Calculated properties

Al2GaCsCl8 (R-3) by r²SCAN+rVV10 -> hole effective mass in the ab plane 5.2 mₑ, hole effective mass along the c axis 44 mₑ
SnBiS2Cl (C2/m) by r²SCAN+rVV10 -> effective mass of holes at an angle of 3° to [10−1] 0.32 mₑ, m_h* (∥ b) 0.47 mₑ, effective mass of holes at an angle of 19° to [101] 0.68 mₑ
TiCs2Br4 (I4/mmm) by r²SCAN+U+rVV10 -> hole effective mass in the ab plane 4.2 mₑ
PaTeI2 (Cm) by r²SCAN+rVV10 -> m_h* (∥ b) 0.70 mₑ, hole eff. mass (a direction) 2.3 mₑ